At the LDA level, laurite (ruthenium disulfide) shows a cell volume of 170.4 Å³, a number of atoms in the cell of 12 and a volume per atom of 14.20 Å³.

At the r2SCAN level, Ti3Mo2C3N2 (space group R-3m) shows a volume of the unit cell (hexagonal axes, 30 atoms) of 298.5 Å³.

At the r2SCAN level, the magnesium scandium zirconium nitride MgSc2Zr2N5 (space group Immm) shows a unit-cell volume (Z = 2) of 229.6 Å³ and a volume per atom of 11.48 Å³.

According to optB86b-vdW, intermetallic Hf2Pd3Pt3 (space group Fmmm) has a cell volume V of 508.9 Å³ and a number of formula units Z of 4.

At the r2SCAN+rVV10 level, NiScSe (space group P-3m1) shows a unit-cell volume of 123.6 Å³ and a number of formula units Z of 2.

According to MACE-MPA-0 (machine-learned potential), CuGaAsCl (space group Cc) has a conventional cell volume of 384.7 Å³ and a number of formula units Z of 4.

At the r2SCAN level, the lanthanum palladium germanide La2PdGe6 (space group Cm) shows a unit cell volume of 401.8 Å³ and a number of formula units Z of 2.

According to r2SCAN, TiSi (titanium monosilicide) (space group Cmcm) has a unit-cell volume (Z = 4) of 118.0 Å³ and a volume per atom of 14.76 Å³.